Task: estimate the r2SCAN meta-GGA result for Sc3Ni7B2 [R-3m, No. 166].
Answer: volume 12 Å³ per atom

Task: estimate the HSE06 hybrid DFT result for Y2NiZn [Amm2, No. 38].
Answer: volume 22 Å³ per atom

Q: What does r2SCAN with HSE06 band edges give for a Cr_Cu center in wurtzite-stannite Cu2HgGeS4 [Pmn21, No. 31]?
A: The zero phonon line (hole capture at charge 0) is 0.94 eV, the relaxation energy (hole capture at charge 0) is 0.14 eV, the emission peak if radiative (hole capture at charge 0) is 0.80 eV and the emission width at 300 K (hole capture at charge 0) is 0.20 eV.

Q: What does HSE06 hybrid DFT give for an O_As center in ZnAs2 [P43212, No. 96] (site 8b at 0.0 0.98 0.87)?
A: The transition level above valence band (+1/0) is 0.84 eV, the transition level below conduction band (+1/0) is 0.89 eV, the transition level above valence band (0/-1) is 0.95 eV and the transition level below conduction band (0/-1) is 0.78 eV.

Q: What does GFN1-xTB (tight binding) give for SnGe7Si4 [Pm]?
A: The bulk modulus is 73 GPa.

Q: What does MACE-MPA-0 (machine-learned potential) give for Ca4Mg4Sn3Ge [I4mm, No. 107]?
A: The formation energy is -0.5 eV per atom.

Task: estimate the r2SCAN+U result for BaMnO(BO3) [Pnma, No. 62].
Answer: mean Bader basin volume (Ba) 23.4 Å³, mean Bader basin volume (Mn) 8.4 Å³, mean Bader basin volume (B) 1.6 Å³ and mean Bader basin volume (O) 14.0 Å³

Q: What does r2SCAN meta-GGA give for KTh2(PO4)3 [C2/c, No. 15]?
A: The bulk over shear modulus is 1.92, the longitudinal sound speed is 5.41 km/s, the transverse sound speed is 3.00 km/s, the mean sound speed is 3.34 km/s, the Debye temperature is 418 K and the minimum lattice thermal conductivity is 1.1 W/(m K).

Task: estimate the r2SCAN+rVV10 result for TlBrF [Pm].
Answer: exfoliation energy 18.1 meV/Å², exfoliation energy 80 meV/atom, layer step in vacuum level 0.98 eV, layer thickness between outermost nuclei 2.95 Å and layer spacing in the crystal 5.59 Å

Q: What does HSE06+D3(BJ) give for CH3Br [P21/c, No. 14] (remark: doubtful: it includes the strain energy of another functional's geometry)?
A: The formation energy is -0.3 eV per atom.

Task: estimate the PET-MAD-S 1.6 (machine-learned potential) result for CaAgAsS4 [I-4, No. 82] (I-4 order with 78% unlike pairs).
Answer: volume 26 Å³ per atom

Task: estimate the r2SCAN meta-GGA result for ScPdPtAl [F-43m, No. 216].
Answer: reflectance (450 nm) 34 %, reflectance (550 nm) 38 %, reflectance (633 nm) 66 % and reflectance (650 nm) 69 %